{"formula": "orthorhombic lead(II) oxide (PbO)", "sg": "Cmcm, No. 63", "xc": "r²SCAN+rVV10", "remark": "elastically unstable", "stiffness coefficient c44 [GPa]": 17.1, "stiffness coefficient c55 [GPa]": 49.8, "stiffness coefficient c66 [GPa]": -7.5}